Calculated properties

With r2SCAN+rVV10, we obtain for orthorhombic Pt$_2$Cu$_3$Ni$_3$ in Fmmm, #69 a cell volume of 385.1 Å³ and a number of atoms in the cell of 32.
Calculations on AgAl in P4/nmm with DFT-PBEsol yield a cell volume of 65.11 Å³ and a number of atoms in the cell of 4.
Calculations on monoclinic SrGeO$_3$ in P2$_1$/c, #14 with r2SCAN+rVV10 yield a cell volume (40 atoms) of 583.6 Å³.
With DFT-PBE, we obtain for orthorhombic MgNb$_2$O$_6$ in Cmmm, #65 a cell volume of 422.4 Å³ and a number of formula units Z of 4.
Calculations on C15 NbCo2 in Fd-3m with DFT-r2SCAN yield a cell volume of 311.3 Å³ and a number of atoms in the cell of 24.
Calculations on cubic CdZnSc$_4$O$_8$ in F$\bar{4}$3m, #216 with DFT-r2SCAN yield a cell volume of 697.4 Å³ and a number of formula units Z of 4.
Calculations on Ag2MoBr6 in R-3 with rev-vdW-DF2 yield a cell volume (hexagonal axes, Z = 3) of 727.5 Å³ and a volume per atom of 26.95 Å³.
With r2SCAN+D3(BJ), we obtain for triclinic SnSi$_3$S$_4$Te$_4$ in P1, #1 a cell volume of 364.7 Å³ and a number of formula units Z of 1.